formula, symmetry, functional, remark, result
HgZn3S2Se2, Pmm2, DFT-r2SCAN, -, volume of the unit cell (8 atoms) 180.9 Å³
Cs2K2ZnSb2, R-3m, DFT-r2SCAN, -, volume of the unit cell (hexagonal axes) 998.7 Å³; number of atoms in the cell 21
NaV₂F₆, "Pmn2₁, No. 31", r2SCAN+U, -, volume of the unit cell 229.1 Å³; number of atoms in the cell 18; volume per atom 12.73 Å³
Pd₃Sc₂S₆, "P6₃/mmc, No. 194", rev-vdW-DF2, -, volume of the unit cell (Z = 2) 482.2 Å³
CaAgPtGe₂, "I4̄m2, No. 119", BLYP, -, volume of the unit cell 214.5 Å³; number of formula units Z 2; volume per atom 21.45 Å³
IrAl₃, "P3̄m1, No. 164", DFT-r2SCAN, -, volume of the unit cell 60.35 Å³; number of formula units Z 1
CrMoO₆, "P4mm, No. 99", SevenNet-l3i5 (machine-learned potential), -, volume of the unit cell 123.1 Å³; number of atoms in the cell 8; volume per atom 15.39 Å³
Sr₂RhPtZn, "Imm2, No. 44", DFT-r2SCAN, -, volume of the unit cell (10 atoms) 229.3 Å³; volume per atom 22.93 Å³
CsK₂NiF₆, "P1̄, No. 2", PBE+U, -, volume of the unit cell 205.9 Å³; number of formula units Z 1
GaAlAs₂, "P6₃mc, No. 186", r2SCAN+rVV10, -, volume of the unit cell 180.9 Å³; number of formula units Z 2
PdIrSi₂, "P4mm, No. 99", DFT-PBEsol, -, volume of the unit cell (4 atoms) 55.15 Å³
BiTh₂AsN₂, "P4̄m2, No. 115", r2SCAN+rVV10, -, volume of the unit cell 136.1 Å³; number of atoms in the cell 6
Cs2KNi3F9, P63/mmc, PBE+U, -, volume of the unit cell 459.3 Å³; number of atoms in the cell 30; volume per atom 15.31 Å³
SnTiPtSe₆, "R3, No. 146", r2SCAN+D3(BJ), -, "volume of the unit cell (hexagonal axes, 27 atoms) 642.0 Å³; volume per atom 23.78 Å³"
TiAg₂Al₅, "I4/mmm, No. 139", HSE12, -, volume of the unit cell 257.4 Å³; number of atoms in the cell 16
Ti₂NbPd, "Cmmm, No. 65", DFT-PBEsol, doubtful: it relaxed to a cell whose proportions differ from the given one's by over 8%, volume of the unit cell (Z = 2) 127.6 Å³
Ba₃Ga₂Ge₂, "Immm, No. 71", DFT-r2SCAN, -, volume of the unit cell 437.0 Å³; number of formula units Z 2
BaSrPd₂Rh₄In₈, "P2/m, No. 10", PET-OMat-S (machine-learned potential), -, volume of the unit cell 365.9 Å³; number of atoms in the cell 16
alpha-caesium lead triiodide, "Pm3̄m, No. 221", PET-OMat-S (machine-learned potential), -, volume of the unit cell 261.6 Å³; number of formula units Z 1
RbLiO, "P6₃/mmc, No. 194", DFT (LDA), -, volume of the unit cell 85.38 Å³; number of atoms in the cell 6
MgZn3TeSe3, Pm, PET-MAD-S 1.6 (machine-learned potential), -, volume of the unit cell 200.3 Å³; number of formula units Z 1
MgHf₂TaN₄, "P4/mmm, No. 123", DFT-r2SCAN, -, volume of the unit cell 87.76 Å³; number of atoms in the cell 8
Cr₄BeGaSi₂, "I4/mcm, No. 140", DFT-r2SCAN, -, volume of the unit cell (Z = 4) 400.6 Å³
Sn₅SiGe₂, "Cm, No. 8", DFT-PBEsol, -, volume of the unit cell 474.1 Å³; number of formula units Z 2
CaLa₂RhS₅O, "P1, No. 1", DFT-PBEsol, -, volume of the unit cell 202.2 Å³; number of formula units Z 1
Cd3Tl, R-3m, DFT-PBEsol, -, volume of the unit cell (hexagonal axes) 276.8 Å³; number of atoms in the cell 12
La₂Mg₆Zn₃, "P6̄2m, No. 189", DFT-r2SCAN, -, volume of the unit cell 267.5 Å³; number of formula units Z 1
Ti₂GaC MAX phase, -, PET-OMAD-S (machine-learned potential), -, volume of the unit cell (8 atoms) 106.7 Å³
TiZnNi₆, "Cmmm, No. 65", SevenNet-0 (machine-learned potential), -, volume of the unit cell (16 atoms) 184.4 Å³
V₂Ni₂₁B₆, "Fm3̄m, No. 225", DFT-r2SCAN, -, volume of the unit cell 1105 Å³; number of atoms in the cell 116; volume per atom 9.530 Å³
FeAu2Ga, Fm-3m, DFT-r2SCAN, not the ground state, volume of the unit cell (Z = 4) 252.9 Å³; volume per atom 15.81 Å³
ZrAuIn, P-6m2, PET-OMAD-S (machine-learned potential), -, volume of the unit cell (Z = 1) 59.24 Å³; volume per atom 19.75 Å³